{"formula": "Pb₂Cd₂SnSe₅", "sg": "#2", "case": "P-1 ordering, 50% unlike pairs", "xc": "r2SCAN", "remark": "doubtful: it includes the strain energy of another functional's geometry", "energy difference ΔE with respect to the C2/m ordered configuration [meV per atom]": -3.178}